compound & space group & functional & average partial charge on calcium by Bader partitioning [e] & average partial charge on palladium by Bader partitioning [e] & average partial charge on silicon by Bader partitioning [e] \\
\hline
Ca2PdSi3 & P6/mmm & r2SCAN & 1.42 & -1.15 & -0.56 \\